Simulation summary

Calculations on a N_O center in double perovskite Sr2SmSbO6 (Wyckoff position 4e (0.27, 0.69, 0.04), at the chemical potential limit most favorable to the defect) with r2SCAN with HSE06 band edges yield an E_form (E_F at midgap) of 2.83 eV. With r2SCAN with HSE06 band edges, we obtain for a F_O center in α-Ga2O3 in No. 167 (Δμ at the growth limit of lowest defect ΔH_f) (remark: further charges may be stable) an E_form (E_F at midgap) of -0.80 eV.